Calculated properties

PBE+rVV10L predicts that B11 TiAg (space group P4/nmm, #129) (-1.5% biaxial strain parallel to (001)) (remark: doubtful) has an average Fermi velocity of 2.445 10⁵ m/s and a strain energy per atom of 3.961 meV per atom.